Task: estimate the PET-OMAD-S (machine-learned potential) result for ordered Y$_3$Sc$_{0.5}$Al$_{0.5}$N$_4$ (P2/m, monoclinic) (remark: without LO-TO splitting).
Answer: highest phonon wavenumber at q = 0 (without LO–TO splitting) 605 1/cm

Task: estimate the r2SCAN result for Ti5Si3 on InP(110).
Answer: areal energy density of the interface 0.36 J m-2

Task: estimate the r²SCAN+rVV10 with HSE06 band edges result for a tetragonal AgLaOS(001)/orthorhombic Sr$_2$PdO$_3$(001) stack.
Answer: valence band offset (AgLaOS relative to Sr$_2$PdO$_3$) 0.33 eV and conduction band offset (AgLaOS relative to Sr$_2$PdO$_3$) 0.69 eV

Task: estimate the r2SCAN result for O12 Pt1 Te3 Tl2 (R$\bar{3}$m, rhombohedral).
Answer: formation energy relative to the convex hull 0.0 meV atom⁻¹, cohesive energy per atom 3.79 eV/atom, density ρ 7.59 g/cm^3 and DFT+SOC formation energy -0.947 eV/atom

Task: estimate the Boltzmann equation in r²SCAN+rVV10 result for stannite CuZn$_2$InS$_4$ (I$\bar{4}$2m, tetragonal).
Answer: fractional contribution of intermode tunnelling to κ$_{ph}$ at T = 300 K from the phonon Boltzmann equation in r2SCAN 1.26 %, anisotropy factor κ$_{lat}$(max)/κ$_{lat}$(min) at T = 300 K from the BTE with the r2SCAN meta-GGA 1.03, lattice contribution to the thermal conductivity along the least conducting axis at 300 K, calculated by solving the BTE with the r²SCAN functional 14.15 W/(m K), average relative linewidth ⟨Γ/ω⟩ at 300 K from the r2SCAN phonon Boltzmann equation 1.26 % and orientation-averaged phonon thermal conductivity at 300 K from r²SCAN Boltzmann transport calculations 14.42 W/(m K)

Task: estimate the r²SCAN+rVV10 with HSE06 band edges result for Fd-3m TiW(111) [bcc (111)] on P-3m1 CaZn2P2(0001) (remark: this method failed a lab check: a barrier's change between two metals on one substrate).
Answer: n-type SBH 1.00 eV and p-type SBH 0.496 eV

Q: What does r²SCAN+rVV10 give for the 119Sn Mössbauer effect in Br8 Sn2 Tl1 Y1 (P2/m, monoclinic)?
A: The Sn Mössbauer isomer shift with respect to CaSnO$_3$ or SnO$_2$ is 4.19 mm/s, the ΔE$_Q$(Sn) is 0.34 mm/s, the electric field gradient V$_{zz}$ at Sn is -3.99 ×10²¹ V/m² and the quadrupole asymmetry parameter for tin is 0.40.

Q: What does r²SCAN+U and HSE06 give for BaTmFe4O7 (P21)?
A: The high-frequency relative permittivity is 4.40, the ionic dielectric constant is 11.0, the index of refraction (n) is 2.10, the double refraction is 0.048, the normal-incidence reflectivity from ε$_∞$ is 0.126 and the optical polarizability is 22.6 Å³ per formula unit.

Q: What does r2SCAN give for Rh1 Sc2 Zr1 (P4/mmm, tetragonal)?
A: The hyperbolic window width is 0.00 eV and the mean ε2 over 800–2500 nm (interband only, no Drude term) is 38.

Q: What does HSE06 give for Li1 S3 Sm1 Sr1 (C2/m, monoclinic) (remark: 4f levels left out)?
A: The calculated lowest direct bandgap is 2.66 eV.

Q: What does HSE06 give for Al1 Mg2 Na1 Te4 (I$\bar{4}$2m, tetragonal)?
A: The calculated band gap E$_g$ is 3.11 eV.

Task: estimate the PBE0 result for Cl substituting for O in NiC4N2H8O4 (C2/m) (1 in 8).
Answer: calculated largest energy gap near the Fermi level 2.968 eV, calculated HOMO-LUMO gap 2.968 eV, total spin moment per cell 5 μ_B and largest atomic spin magnetic moment 1.733 μ_B

Task: estimate the rVV10 result for Al2 Cd2 S2 Se3 (P$\bar{3}$m1, trigonal).
Answer: lowest optical phonon frequency at Γ (imaginary shown as negative) 35.48 1/cm

Q: What does the study of doping limits (r²SCAN+rVV10, against HSE06's band edges) give for F2 Na5 P1 S4 (Amm2, orthorhombic)?
A: The E$_C$ − E$_F$ at the n-type doping limit is 1.42 eV.

Q: What does r²SCAN with HSE06 band edges give for the v$_{\mathrm{O}}$ defect in Ba3 O5 Si1 (I4/mcm, tetragonal) (Wyck. 4c, x/a = 0, y/b = 0, z/c = 0) (remark: further charges may be stable)?
A: The number of unpaired electrons in the +2 charge state is 0.00, the number of unpaired electrons in the +1 charge state is 1 and the number of unpaired electrons in the 0 charge state is 0.00.

Q: What does r2SCAN give for Ti2VAg (P4/mmm)?
A: The imaginary part of the interband dielectric function at 0.5 eV is 71, the imaginary part of the interband dielectric function at 0.75 eV is 42, the imaginary part of the interband dielectric function at 1 eV is 32, the imaginary part of the interband dielectric function at 1.25 eV is 29, the imaginary part of the interband dielectric function at 1.5 eV is 27 and the imaginary part of the interband dielectric function at 2 eV is 23.

Q: What does r2SCAN give for O6 Ta2 Zn1 (P321, trigonal)?
A: The ω$_{LO}$,max is 842 1/cm.

Q: What does r2SCAN give for Ta4ZnGeC2 (P-6m2)?
A: The Ta 5d partial density of states at the Fermi level per eV per Ta atom is 0.61, the Zn 3d partial density of states at the Fermi level per eV per Zn atom is 0.020, the Ge 4s partial density of states at the Fermi level per eV per Ge atom is 0.008, the Ge 4p partial density of states at the Fermi level per eV per Ge atom is 0.47 and the C 2p partial density of states at the Fermi level per eV per C atom is 0.053.

Task: estimate the r2SCAN result for Ga2 Ge1 S1 (I$\bar{4}$2d, tetragonal).
Answer: ΔE$_f$ -0.38 eV/atom

Q: What does derived from DFT (r²SCAN) give for wurtzite CdTe?
A: The E$_g$ (r2SCAN starting point of G0W0) is 1.27 eV.

Task: estimate the r2SCAN result for Ag2CdO4 (I41/a).
Answer: hole effective mass in the ab plane 4.0 m₀ and c-axis hole effective mass 9.2 m₀

Q: What does PBEsol give for an atomically thin sheet of As1 O6 Sb1 U1 (+1% equibiaxial in-plane strain) (remark: doubtful)?
A: The ionization potential is 6.33 eV.

Task: estimate the r2SCAN result for Ca1 Nb4 O11 (P6$_3$22, hexagonal).
Answer: maximum Pockels coefficient r$_{max}$ 2.15 pm/V, largest EO figure of merit n³r 28.2 pm/V and largest n³r divided by the dielectric constant along the field 0.45 pm/V

Q: What does r²SCAN+rVV10 give for H10 O8 Se1 (P$\bar{4}$2$_1$c, tetragonal)?
A: The formation energy relative to the convex hull is 1 meV atom⁻¹, the cohesive energy per atom is 3.55 eV/atom and the density ρ is 2.02 g/cm^3.